Simulation summary

| Compound | Space group | System | Method | Remark | Result |
|---|---|---|---|---|---|
| Al2O3 | Pna21 | at 300 K | DFT-r2SCAN | - | phonon thermal conductivity in the a direction inside one 100 nm grain 8.1 W/(m K); intragrain lattice thermal conductivity along b for a grain size of 100 nm 6.1 W/(m K); lattice thermal conductivity along the c axis within a single 100 nm grain 5.7 W/(m K) |
| tetragonal Hf2ZrNi4Bi2Sb2 | I-42m, no. 121 | temperature: 600 K | DFT-r2SCAN | - | phonon frequency below which 50% of the heat is carried 44 cm⁻¹; phonon frequency below which 90% of the heat is carried 113 cm⁻¹ |
| hexagonal TaAu2 | P6/mmm, no. 191 | (10-12) slab | DFT-r2SCAN | - | electron work function 4.64 eV |
| monoclinic KAsF4 | C2, no. 5 | (001)-plane biaxial strain: +1.5%, cell clamped out of plane | DFT-r2SCAN | without LO-TO splitting | highest Γ-point phonon frequency 620 cm⁻¹ |
| orthorhombic Zr3PN6 | Cmc21, no. 36 | - | DFT-r2SCAN | - | 4d orbital population per Zr atom (occupied states) 2.0; occupied Zr 4d band center relative to the Fermi level -3.25 eV; 3p orbital population per P atom (occupied states) 1.1; occupied P 3p band center relative to the Fermi level -5.20 eV; 2p orbital population per N atom (occupied states) 4.2; occupied N 2p band center relative to the Fermi level -2.74 eV |
| MgAl2Te4 | I-4 | at 300 K | r2SCAN+rVV10 | - | a-axis phonon thermal conductivity κ_ph 4.6 W/(m K); κ_lat (b axis) 4.6 W/(m K); κ_ph ∥ c 6.0 W/(m K) |
| monoclinic Zn3MnF8 | Cm, no. 8 | - | r2SCAN+U | - | ⟨V_Bader⟩(Zn) 9.1 Å3; ⟨V_Bader⟩(Mn) 10.6 Å3; ⟨V_Bader⟩(F) 14.9 Å3 |
| rhombohedral Rb4PoS | R-3m, no. 166 | - | r2SCAN shifted to the HSE06 gap + SOC | - | theoretical absorption onset relative to the band gap 0.16 eV; threshold energy for direct absorption of 10 per micrometer 2.98 eV; direct absorption coefficient at 589 nm 1.8 per μm; limiting efficiency of a 0.5-micrometre-thick solar cell based on the direct absorption spectrum 23.1 % |
| Sr21La6O26 | R3m | - | DFT-r2SCAN | the magnetic order is undecided | largest site-resolved magnetic moment 0.16 Bohr magnetons; net magnetization 0.00 T; magnitude of the spin polarisation P at the Fermi energy 0.00 %; energetic preference for ferromagnetism over the lowest-lying alternative ordering -2 meV per magnetic atom |
| Mg2Pt5Au | Pbam | - | DFT-r2SCAN | - | intensity reflection coefficient at 450 nm 64 %; intensity reflection coefficient at 550 nm 69 %; intensity reflection coefficient at 633 nm 63 %; intensity reflection coefficient at 650 nm 62 % |
| KAg3CdC6N6 | P312 | - | MACE-MPA-0 (machine-learned potential) | doubtful: it relaxed to a cell whose proportions differ from the given one's by over 8% | formation energy from the elements 0.15 eV/atom |
| tetragonal CuZn2F6 | P42/mnm, no. 136 | - | r2SCAN and HSE06 | - | highest polar LO phonon frequency 543 cm⁻¹ |
| orthorhombic WNi2Ir | Pmmn, no. 59 | - | DFT-r2SCAN | - | L* 83; a* coordinate in CIELAB color space -1; yellowness (b*) -1; chroma (C*_ab) 1 |
| TaZn7 | Fm-3m | neutral Ta-on-Zn antisite (next to 12 Zn), 32-atom cell | DFT-r2SCAN | - | mean radial shift ⟨Δr⟩ of the defect's first neighbours (negative if inward) 0.025 angstrom; largest displacement magnitude among host-lattice atoms 0.025 angstrom |
| La2Pt4CuSb3 | P-4m2 | - | DFT-r2SCAN | - | 5d-projected local density of states at the Fermi level per eV per lanthanum atom 0.58; 4f-projected local density of states at the Fermi level per eV per lanthanum atom 0.094; 5d-projected local density of states at the Fermi level per eV per platinum atom 0.24; 3d-projected local density of states at the Fermi level per eV per copper atom 0.11; 5s-projected local density of states at the Fermi level per eV per antimony atom 0.027; 5p-projected local density of states at the Fermi level per eV per antimony atom 0.28 |
| monoclinic barium gallate | P21/m, no. 11 | - | DFT-HSE06 | - | theoretical smallest direct band-gap energy E_g,dir 4.93 eV; theoretical electronic band gap E_g with SOC included 4.91 eV |
| rhombohedral Ra2LaSbO6 | R-3, no. 148 | - | DFT-HSE06 | - | theoretical band gap 5.59 eV |
| triclinic AgBSe2 | P-1, no. 2 | - | r2SCAN+rVV10 | - | atomic volume 24.1 Å3/atom |
| orthorhombic Ca2AlF7 | Pnma, no. 62 | - | DFT-HSE06 | - | theoretical band gap 9.60 eV |
| orthorhombic Ti3Sn7O20 | Cmmm, no. 65 | carriers: electrons | DFT-HSE06 | - | smallest HSE06 direct gap between the first and second conduction bands near the band edge (up to 5 eV) 0.23 eV |
| Ca3GaAs3 | Pnma | at 300 K | DFT-r2SCAN | - | median heat-carrier speed in the least thermally conductive direction 2.0 km s⁻¹; median relaxation time of heat-carrying phonons along the lowest-κ direction 8.7 ps |
| orthorhombic Y6Ni2Pt | Immm, no. 71 | - | DFT-r2SCAN | - | mean atoms-in-molecules (AIM) charge on Y 1.13 e; mean atoms-in-molecules (AIM) charge on Ni -1.90 e; mean atoms-in-molecules (AIM) charge on Pt -2.99 e |
| monoclinic WMo35N19 | Cm, no. 8 | - | DFT-r2SCAN | - | bulk modulus B_0 322 GPa |
| tetragonal Sr2MgPd3Ge4 | P-4m2, no. 115 | - | HISS | - | average DOS within approximately ±0.4 eV of the Fermi level 0.375 states/eV per atom |
| orthorhombic GaTiSe3 | Pnma, no. 62 | - | DFT-HSE06 | - | largest absolute integrated magnetization in any Ti atomic sphere 0.80 Bohr magnetons |
| tetragonal La2Rh3IrGa4 | P-4m2, no. 115 | - | DFT-r2SCAN | - | DOS at E_F 0.43 per eV per atom |
| cubic Ba2FeScO6 | Fm-3m, no. 225 | - | r2SCAN+U | - | 1D u_rms(Ba) at 298 K 0.067 angstrom; 1D u_rms(Fe) at 298 K 0.052 angstrom; 1D u_rms(Sc) at 298 K 0.066 angstrom; 1D u_rms(O) at 298 K 0.077 angstrom |
| Ca2FeSbO6 | P21/m | - | r2SCAN+U shifted to the HSE06 gap | - | threshold energy for direct absorption of 1 per micrometer 3.71 eV; theoretical absorption onset relative to the band gap 0.04 eV; threshold energy for direct absorption of 10 per micrometer 3.91 eV; direct absorption coefficient at 589 nm 0.00 per μm; limiting efficiency of a 0.5-micrometre-thick solar cell based on the direct absorption spectrum 0.4 % |
| trigonal TiMo3Sn2 | P3m1, no. 156 | - | DFT-r2SCAN | the magnetic order is undecided | net magnetization 0.03 Bohr magnetons per atom |
| monoclinic Ca4Pt2In5 | P2/m, no. 10 | - | DFT-r2SCAN | - | 3d-projected local density of states at the Fermi level per eV per calcium atom 0.29; 5d-projected local density of states at the Fermi level per eV per platinum atom 0.18; 5s-projected local density of states at the Fermi level per eV per indium atom 0.050; 5p-projected local density of states at the Fermi level per eV per indium atom 0.59 |
| orthorhombic NdGeSi | Imma, no. 74 | - | DFT-r2SCAN | metallic, and in good metals electrons carry most of the heat | κ_e (Wiedemann–Franz, 300 K) 28 W/(m K); Pugh's ductility index (B/G) 3.18; longitudinal speed of sound 4.20 km s⁻¹; transverse speed of sound 1.98 km s⁻¹; average speed of sound 2.23 km s⁻¹; T_D 237 K; theoretical minimum κ_L 0.58 W/(m K) |
| Ca2MgWO6 | P21/c | - | DFT-r2SCAN | - | bulk modulus B_0 150 GPa |